Simulation summary

orthorhombic lutetium molybdate; r2SCAN meta-GGA; cell volume V: 1356 Å³; number of formula units Z: 4; volume per atom: 19.94 Å³
titanium dioxide (TiO2) (Fd-3m, #227); r2SCAN meta-GGA; conventional cell volume: 584.2 Å³; number of atoms in the cell: 48; volume per atom: 12.17 Å³